Q: What does r²SCAN give for YSc₅Ni₂ [Cmcm, orthorhombic]?
A: The nearest neighbours (Sc–Ni) is 2.47 Å and the nearest neighbours (Y–Ni) is 3.08 Å.